| Compound | Symmetry | Case | Functional | Remark | Result | experiment |
|---|---|---|---|---|---|---|
| V2O5 | Cc | - | r²SCAN | - | refractive index n for polarisation along θ = 32° from z, φ = 0° from x 2.071; refractive index nb (E ∥ b) 2.241; refractive index n for polarisation along θ = 58° from z, φ = 180° from x 2.507 | V2O5 (Pmmn): refractive index = 2.42 |
| Ti2AlSb3 | P-4m2 | - | r²SCAN | - | G 72.5 GPa; elastic modulus (E) 175 GPa; Poisson's ratio σ 0.20; crystal density 6.64 g/cm³; bulk modulus (K) 98.3 GPa; AU 0.19 | - |
| Sc₂CBi | R3̄m, rhombohedral | - | r²SCAN | - | unscreened free-carrier plasma energy ħω_p 4.29 eV; minimum Drude plasma frequency over polarization directions 1.29 eV; position of the lowest plasmon resonance 13.61 eV; fraction of incident sunlight absorbed by an opaque specimen 45 %; width of the hyperbolic frequency range 0.25 eV | - |
| K₅PdAuO₂ | P4/mmm, tetragonal | - | r2SCAN with spin–orbit coupling | - | SOC-induced valence-band spin splitting 0.00 meV; spin-splitting parameter α of the valence band 0.00 eV Å; conduction-band spin splitting 0.00 meV; conduction-band spin-splitting coefficient α 0.00 eV Å | - |
| AgBS₂ | - | film with its surfaces parallel to the (001) planes, ca. 9 Å thick, in the ordered crystal's own setting, outermost S sites occupied by Te | HSE12 | - | calculated electronic band gap 2.63 eV | - |
| Ba₂SiS | Cmcm, orthorhombic | - | r2SCAN+rVV10 | - | ωp 1.64 eV; root-mean-square Fermi velocity 3.84 ×10⁵ m/s; interconnect figure of merit ρλ 89.7 ×10⁻¹⁶ Ω m²; ωp,min 0.57 eV; highest plasma frequency ωp in any direction 2.42 eV; ρλ along the most favorable axis 47.1 ×10⁻¹⁶ Ω m² | - |
| SrCaZn2F8 | I-4 | at 300 K | r²SCAN | - | 50% thermal conductivity accumulation frequency at 100 nm grain size 49 1/cm; 90% thermal conductivity accumulation frequency at 100 nm grain size 208 1/cm | - |
| HfTiS₃Se | Cm, monoclinic | N_{S} (site 6 of 6), 1 of 18 replaced | rVV10 | - | substitution energy E_sub 1.05 eV | - |
| wurtz-stannite Cu₂MnSiSe₄ | - | V_{Se}⁰, under Se-rich growth conditions, 2a site at x = 0, y = 0.65, z = 0.62 | r²SCAN | - | E_f (unrelaxed) 3.80 eV; change in total magnetic moment 0.0 Bohr magnetons | - |
| ordered Mg₀.₂₅Hg₀.₇₅As₄ | P1̄, triclinic | - | strained cells' stresses (r2SCAN) | - | P-wave modulus M as provided to AMSET 63 GPa | - |
| KIn₂PuBr₆ | R3, rhombohedral | - | r2SCAN+U | - | E_hull 31 meV per atom; crystal density 4.20 g/cm³ | - |
| La₂Pt₃GeSi₄ | P4̄m2, tetragonal | - | r²SCAN | - | abs. cross section per particle volume (small sphere in water, 400–700 nm) 15 μm²/μm³; abs. cross section per particle volume (small sphere in water, 700–1350 nm) 5.7 μm²/μm³ | - |
| Pd₁₆S₇(110) [I4̄3m]/ZrSe₃(001) [P2₁/m] Schottky contact | - | - | r2SCAN+rVV10 with HSE06 band edges | this method failed a lab check: a barrier's change between two metals on one substrate | electron injection barrier 0.30 eV; hole injection barrier 0.65 eV | - |
| CeIn₂ | Imma, orthorhombic | - | r²SCAN | - | μ0M 0.21 T; spin polarisation P(EF) 8 % | - |
| Ba₇In(BO₃)₆ | R3̄, rhombohedral | - | r²SCAN | - | E_form -2.87 eV per atom | - |
| Bi₆MoO₁₂ | R3̄, rhombohedral | - | r²SCAN | - | Eg (r2SCAN, no SOC) 2.02 eV | - |
| BaGd₂Sc₂O₇ | P4₂/mnm, tetragonal | - | r²SCAN | - | u_rms of O along c at 298 K 0.086 Å; r.m.s. amplitude of thermal vibration of O transverse to the c-axis at T = 298 K 0.084 Å | - |
| CaHfIr | P4/nmm, tetragonal | Ta_{Hf}, 1 of 8 replaced | HSE03 | - | D(E) averaged from about 0.4 eV below to about 0.4 eV above EF 0.783 states/eV per atom | - |
| Ba₂Ge | Pnma, orthorhombic | - | r2SCAN with spin–orbit coupling | The undoped crystal's own electrons and holes change the coefficient by 10 μV/K or more up to 10¹⁸ per cm³ at 300 K, up to 10¹⁹ at 600 K and up to 10²⁰ at 900 K, and the second set's often at heavier doping and lower temperature too. Those values, of which some even have their sign reversed, hang on the gap, and on giving electrons and holes the same relaxation time. r2SCAN usually makes a gap too narrow. HSE06 gives these bands a gap of 0.33 eV | intrinsic Seebeck coefficient at room temperature with DOS scattering -217 μV/K; intrinsic Seebeck coefficient at 600 K with DOS scattering -118 μV/K; intrinsic Seebeck coefficient at 900 K with DOS scattering -100 μV/K | - |
| Mg4SiGeO8 | P3m1 | - | PBEsol | - | direction-averaged optical dielectric constant 3.051; static refractive index n(0) averaged over directions 1.747; refractive index difference ne − no 0.048 | - |
| PtSSe | P3̄m1, trigonal | Se_{S}⁰, 24-atom cell, chemical potentials of the pure elements | PET-OMat-S (machine-learned potential) | doubtful: it includes the strain energy of another functional's geometry | defect formation enthalpy ΔHf -0.03 eV | - |
| ScRhGe | P4/nmm, tetragonal | - | r²SCAN | - | DOS at the Fermi level 0.42 per eV per atom | - |
| SrMgNiH₄ | P2₁3, cubic | V_{H}, Wyckoff site 4a, x = 0.93, y = 0.93, z = 0.93 | r2SCAN with HSE06 band edges | further charges may be stable | photoluminescence linewidth at room temperature for recombination of a conduction-band electron with the defect in charge state +1 0.37 eV | - |
| NaLiTe | P4₂/mmc, tetragonal | - | PBEsol | - | lowest ω_opt(Γ) (< 0 if imaginary) 58.24 1/cm; direction-averaged optical dielectric constant 4.642; static refractive index n(0) averaged over directions 2.154; refractive index difference ne − no 0.001 | - |
| WRu5Si4 | P4/mmm | - | r²SCAN | - | average Bader charge of W 0.67 e; average Bader charge of Ru -0.80 e; average Bader charge of Si 0.84 e | - |
| Sr₃P₆O₆N₈ | P3̄, trigonal | C_{N}, Wyckoff 2d, x = 1/3, y = 2/3, z = 0.58 | r2SCAN with HSE06 band edges | further charges may be stable | zero-phonon line (ZPL) for electron capture at q = 0 4.64 eV; ⟨ħω⟩ (e⁻ capture, initial q = 0) 94 meV; luminescence band maximum for radiative capture of an electron by the defect with charge 0 3.52 eV | - |
| CaCe₂Te₄ | I4̄2d, tetragonal | - | r2SCAN+rVV10 | - | E_hull 21 meV per atom; E_coh 4.76 eV per atom; crystal density 6.28 g/cm³; formation energy per atom including spin-orbit coupling -1.762 eV per atom | - |
| Li4ZrIrO6 | C2 | - | r²SCAN | - | splitting between the top valence band and the next same-spin band 0.24 eV | - |
| Mn₃Nb₆O₁₁ | P3̄m1, trigonal | - | r2SCAN+U | - | G 77 GPa; elastic modulus (E) 203 GPa | - |
| KLiHg₂Cl₆ | R3̄, rhombohedral | - | r2SCAN+rVV10 | - | Li–Cl nearest-neighbor distance 2.58 Å; Hg–Cl nearest-neighbor distance 2.62 Å; K–Cl nearest-neighbor distance 3.12 Å | - |
| Dy₂NiAs₂ | P6₃/mmc, hexagonal | - | r²SCAN | - | DOS at the Fermi level 0.23 per eV per atom | - |
| NaCaYH₆ | P6̄, hexagonal | - | r²SCAN | - | dE_g/dP 12.8 meV/GPa; calculated bandgap volume deformation potential αV -0.62 eV; calculated rate of change of the minimum vertical gap with the natural logarithm of volume -0.51 eV; bulk modulus (K) 48.6 GPa | - |